First-principles data

r2SCAN gives cubic GaN, doped with 10^16.5 cm⁻³ Mg, grown at 1150 °C with anion share 1 and 10^−1 bar of hydrogen, annealed at 800 °C (remark: hydrogen from H2 or its compound with the anion, whichever gives it the lower chemical potential) an EF (T = 300 K) of 0.211 eV and an acceptor ionization energy of 0.127 eV.